DFT results

Task: estimate the r²SCAN+rVV10 result for triclinic C6H8O6U [P-1, No. 2].
Answer: minimum hydrogen–carbon bond distance d_min 1.09 Å, minimum carbon–oxygen bond distance d_min 1.25 Å and minimum uranium–oxygen bond distance d_min 1.77 Å

Q: What does r²SCAN give for tetragonal SrCu4AsP2 [P4/mmm, No. 123]?
A: The minimum P–P interatomic distance is 2.34 Å, the minimum copper–phosphorus bond distance d_min is 2.39 Å, the minimum copper–arsenic bond distance d_min is 2.48 Å and the minimum strontium–phosphorus bond distance d_min is 3.14 Å.